Formula & Symmetry & Functional & Result \\
\hline
RhPt$_{2}$Al$_{4}$ & R$\bar{3}$m & DFT-r2SCAN & Pt–Al nearest-neighbor distance 2.51 Å; Rh–Al nearest-neighbor distance 2.61 Å \\
ZnPtPuO6 & P-31c & DFT-HSE06 & calculated band gap 2.12 eV \\
Sr2Au2AsP & P-6m2 & DFT-r2SCAN & calculated band gap 0.00 eV \\
AuNi2Zn & I-4m2 & HSEsol & volume per atom 12.5 Å3/atom \\